DFT results

Crystal, Space group, Theory, Volume of the unit cell (Z = 1) [Å³], Volume per atom [Å³]
Ca₉CdSiAs₁₀, P6̄, r2SCAN+rVV10, 588.0, 28.00